r²SCAN predicts that Ga₃RhSr₄ [Pmm2] has an average Bader volume of Sr of 23.2 Å³, an average Bader volume of Rh of 37.8 Å³ and an average Bader volume of Ga of 36.1 Å³.
r2SCAN+rVV10 predicts that C₂₈H₂₆N₄NiO₁₀ [P1̄] has a theoretical VBM–CBM gap of 2.0 eV.
DFT-LDA gives ordered ZrNbAl₀.₅Ga₀.₅ [Cmcm] (remark: doubtful: it includes the strain energy of another functional's geometry) an enthalpy of formation of -0.4 eV per atom.
r2SCAN+rVV10 predicts that KI₄ [P1] has an average Bader volume of K of 22.2 Å³ and an average Bader volume of I of 49.7 Å³.